Formula  Symmetry  System  Theory  Result  measured
Ta₃NTe₃  P6₃/m, #176  element: Te  a learned potential, harmonic, on a structure that the potential relaxed and DFT didn't  MLIP ratio of the top to the bottom of the first phonon gap (1 if gapless) 1.49; MLIP zero-point energy E_ZPE 30.6 meV/atom; MLIP vibrational entropy S_vib at 298 K 246.4 J/(mol K); MLIP-predicted mean tellurium phonon frequency 145 cm^-1; 1D u_rms (Te, 298 K, ML potential) 0.070 angstrom  -
ZrMgGe  Pnma, #62  element: Ge  a learned potential, harmonic, on a structure that the potential relaxed and DFT didn't  MLIP ratio of the top to the bottom of the first phonon gap (1 if gapless) 1.13; MLIP zero-point energy E_ZPE 36.3 meV/atom; MLIP vibrational entropy S_vib at 298 K 88.2 J/(mol K); MLIP-predicted mean germanium phonon frequency 169 cm^-1; 1D u_rms (Ge, 298 K, ML potential) 0.075 angstrom  -
CsLi3Cl4  I-4m2  -  PET-MAD, harmonic (on a structure that the potential relaxed and DFT didn't)  MLIP ratio of the top to the bottom of the first phonon gap (1 if gapless) 1.46; MLIP zero-point energy E_ZPE 35.4 meV/atom; MLIP vibrational entropy S_vib at 298 K 268.0 J/(mol K); harmonic phonon heat capacity at 298 K calculated with a machine-learned potential 182.4 J/(mol K)  -
ordered PdIn₀.₅Al₀.₅  Fm-3m, #225  -  a learned potential, harmonic, on a structure that the potential relaxed and DFT didn't  MLIP ratio of the top to the bottom of the first phonon gap (1 if gapless) 1.13; MLIP zero-point energy E_ZPE 26.0 meV/atom; MLIP vibrational entropy S_vib at 298 K 77.8 J/(mol K)  -
La5S8I15  Cm  -  a learned potential, harmonic, on a structure that the potential relaxed and DFT didn't  MLIP ratio of the top to the bottom of the first phonon gap (1 if gapless) 1.14; MLIP zero-point energy E_ZPE 24.5 meV/atom; MLIP vibrational entropy S_vib at 298 K 1243 J/(mol K)  -
VNa₃O₄  P2₁, #4  -  a learned potential, harmonic, on a structure that the potential relaxed and DFT didn't  MLIP ratio of the top to the bottom of the first phonon gap (1 if gapless) 1.1; MLIP zero-point energy E_ZPE 61.4 meV/atom; MLIP vibrational entropy S_vib at 298 K 184.0 J/(mol K)  VNa3O4 (phase not stated): standard entropy 189.6 J/(mol K) (298 K)
In₂BaTe₄  I-4, #82  element: Ba  PET-OMAD, harmonic (on a structure that the potential relaxed and DFT didn't)  MLIP ratio of the top to the bottom of the first phonon gap (1 if gapless) 1.11; MLIP zero-point energy E_ZPE 16.9 meV/atom; MLIP vibrational entropy S_vib at 298 K 354.2 J/(mol K); harmonic phonon heat capacity at 298 K calculated with a machine-learned potential 170.8 J/(mol K); MLIP-predicted mean barium phonon frequency 70 cm^-1  -
InSeI  P3m1, #156  -  a learned potential, harmonic, on a structure that the potential relaxed and DFT didn't  MLIP ratio of the top to the bottom of the first phonon gap (1 if gapless) 1.23; MLIP zero-point energy E_ZPE 20.8 meV/atom; MLIP vibrational entropy S_vib at 298 K 135.3 J/(mol K)  -
RuBaSb₃  I4mm, #107  element: Sb  a learned potential, harmonic, on a structure that the potential relaxed and DFT didn't  MLIP ratio of the top to the bottom of the first phonon gap (1 if gapless) 1; MLIP zero-point energy E_ZPE 22.7 meV/atom; MLIP vibrational entropy S_vib at 298 K 204.5 J/(mol K); MLIP-predicted mean antimony phonon frequency 119 cm^-1; 1D u_rms (Sb, 298 K, ML potential) 0.087 angstrom  -
CoBa₃O₃I₂  P-6m2, #187  -  PET-OMat, harmonic, on a structure that the potential relaxed and DFT didn't  MLIP ratio of the top to the bottom of the first phonon gap (1 if gapless) 1.06; MLIP zero-point energy E_ZPE 31.3 meV/atom; MLIP vibrational entropy S_vib at 298 K 346.5 J/(mol K)  -
LuPt2Ga2  I4/mmm  -  PET-MAD, harmonic, on a structure that the potential relaxed and DFT didn't  MLIP ratio of the top to the bottom of the first phonon gap (1 if gapless) 1; MLIP zero-point energy E_ZPE 22.1 meV/atom; MLIP vibrational entropy S_vib at 298 K 211.5 J/(mol K)  -
In₂Ca₃N₄  Pnnm, #58  -  a learned potential, harmonic, on a structure that the potential relaxed and DFT didn't  MLIP ratio of the top to the bottom of the first phonon gap (1 if gapless) 1; MLIP zero-point energy E_ZPE 53.9 meV/atom; MLIP vibrational entropy S_vib at 298 K 210.6 J/(mol K)  -